First-principles data

## KAgF6 in R-3m
DFT-r2SCAN results
conventional cell volume (hexagonal axes, 24 atoms): 351.5 Å³
volume per atom: 14.65 Å³

## NaZnO4 in P2/m
DFT (LDA) results
conventional cell volume (Z = 1): 60.95 Å³

## AgPO3 (silver metaphosphate) in P2_12_12_1
r2SCAN+rVV10 results
volume of the conventional unit cell (20 atoms): 277.8 Å³

## CaRhSi3 in Cmmm
DFT-r2SCAN results
volume of the conventional unit cell: 361.4 Å³
number of formula units Z: 4

## PtAu5In2 in Pmm2
DFT-r2SCAN results
unit cell volume (8 atoms): 143.8 Å³
volume per atom: 17.97 Å³

## Pd2AgZn in P-1
DFT-PBEsol results
unit cell volume: 58.97 Å³
number of atoms in the cell: 4

## Cr3Si-type Mo3Be
r2SCAN+rVV10 results
volume of the unit cell (Z = 2): 111.4 Å³

## SrPtSe6 in P-1
DFT-r2SCAN results
conventional cell volume: 255.6 Å³
number of formula units Z: 1

## In4Al3P6As in Cm
DFT-r2SCAN results
unit cell volume (Z = 2): 662.9 Å³

## C15 NaPt2 in Fd-3m
AM05 results
cell volume: 417.1 Å³
number of atoms in the cell: 24

## InGa3P4 in P3m1
GFN1-xTB (tight binding) results
unit cell volume: 185.3 Å³
number of atoms in the cell: 8

## Zr6RuGa2 in P-62m
DFT-r2SCAN results
volume of the unit cell: 182.5 Å³
number of atoms in the cell: 9

## CuC3N3H4Cl in P-1
r2SCAN+rVV10 results
cell volume V (24 atoms): 257.8 Å³

## Nb4AsSe in Pmma
r2SCAN+rVV10 results
volume of the conventional unit cell (12 atoms): 218.5 Å³
volume per atom: 18.21 Å³

## LaPdPb in P-6m2
AM05 results
cell volume V: 74.83 Å³
number of formula units Z: 1
volume per atom: 24.94 Å³

## TiAgGe2 in P4/nmm
PET-MAD-S 1.6 (machine-learned potential) results
cell volume V (8 atoms): 132.7 Å³

## C6H15F4NS in P-1
r2SCAN+rVV10 results
unit cell volume (54 atoms): 439.0 Å³
volume per atom: 8.130 Å³

## BiO (bismuth monoxide) in R-3m
r2SCAN+rVV10 results
volume of the unit cell (hexagonal axes, 12 atoms): 237.1 Å³
volume per atom: 19.76 Å³

## VAu6Zn in P4/mmm
DFT-r2SCAN results
conventional cell volume (Z = 1): 135.5 Å³

## Be2GeSiP4 in I-4
MACE-MPA-0 (machine-learned potential) results
cell volume (16 atoms): 274.8 Å³

## NbCoGe in F-43m
DFT-HSE06 results
volume of the unit cell (Z = 4): 179.0 Å³

## Cu in Fm-3m
rSCAN results
volume of the conventional unit cell (4 atoms): 46.14 Å³
volume per atom: 11.54 Å³

## PtFe in R-3m
PET-OMat-S (machine-learned potential) results
unit cell volume (hexagonal axes, Z = 3): 84.38 Å³

## Sn4H8N2S2 in C2/c
r2SCAN+rVV10+SOC results
unit-cell volume (64 atoms): 1044 Å³
volume per atom: 16.31 Å³

## Ca2N in R-3m
PET-OMAD-S (machine-learned potential) results
cell volume V (hexagonal axes): 206.4 Å³
number of formula units Z: 3

## Pb6SiI14 in R-3
rev-vdW-DF2 results
unit-cell volume (hexagonal axes, 63 atoms): 2618 Å³
volume per atom: 41.55 Å³

## vacancy-ordered double perovskite cesium hexabromotellurate
DFT-r2SCAN results
unit cell volume (Z = 4): 1354 Å³

## IrSbSe2S in Pnma
r2SCAN+rVV10 results
cell volume: 439.2 Å³
number of formula units Z: 4

## Pb3Zn3Te5Se in Cm
r2SCAN+rVV10 results
conventional cell volume: 794.8 Å³
number of atoms in the cell: 24

## FeCo7 in P4/mmm
DFT-PBEsol results
cell volume V (8 atoms): 83.82 Å³

## Sr2Ca2AsBiO in I4mm
PET-OMat-S+D3(BJ) (machine-learned potential) results
volume of the conventional unit cell (14 atoms): 366.6 Å³

## La3Ni4Ga2 in C2/m
DFT-PBEsol results
conventional cell volume (18 atoms): 340.3 Å³
volume per atom: 18.90 Å³